{"formula": "Al2VO4(AsO4)", "sg": "C2", "xc": "r2SCAN+U", "volume of the conventional unit cell (Z = 2) [Å³]": 391.7}
{"formula": "SrZrO3 (strontium zirconium oxide)", "sg": "R-3c", "xc": "MACE-MPA-0 (machine-learned potential)", "volume of the conventional unit cell (hexagonal axes) [Å³]": 433.3, "number of formula units Z": 6, "volume per atom [Å³]": 14.44}
{"formula": "Ba2YInSe5 (barium yttrium indium selenide)", "sg": "Cmc21", "xc": "HSE06", "volume of the conventional unit cell [Å³]": 1093, "number of atoms in the cell": 36, "volume per atom [Å³]": 30.36}
{"formula": "Cr2N (chromium nitride)", "sg": "P42/mnm", "xc": "SevenNet-l3i5 (machine-learned potential)", "volume of the conventional unit cell (6 atoms) [Å³]": 59.75}